polar orthorhombic HfO2 (space group No. 29), substitutional hydrogen impurity at the oxygen site (H_O) (4-fold site), doped with 12.5% hydrogen by HSE (remark: doubtful: the result may have an error that comes from the set-up or the analysis) → average distance from the dopant site to its 4 nearest neighbors 2.192 Å